Computed values

Crystal	Symmetry	Theory	Result
Cu3BiS4	I-42m, No. 121	PBEsol	volume of the conventional unit cell 315.3 Å³; number of atoms in the cell 16; volume per atom 19.71 Å³
ordered Hf0.5Ti0.5O2	Pc, No. 7	PET-OMAD-S (machine-learned potential)	volume of the conventional unit cell 128.0 Å³; number of atoms in the cell 12
Hg3CdS2Te2	P4/mmm, No. 123	PBE	volume of the conventional unit cell 205.2 Å³; number of formula units Z 1
rock-salt SrO	Fm-3m, No. 225	PBE+D3	volume of the conventional unit cell 137.6 Å³; number of formula units Z 4; volume per atom 17.20 Å³